Calculations on Ge vacancy in Cu2CdGeSeS3 (Cm) with r2SCAN with HSE06 band edges yield a no. of unpaired e⁻ (charge +2) of 0.00, a no. of unpaired e⁻ (charge +1) of 1, a no. of unpaired e⁻ (charge 0) of 0.00, a no. of unpaired e⁻ (charge -1) of 3 and a no. of unpaired e⁻ (charge -2) of 2.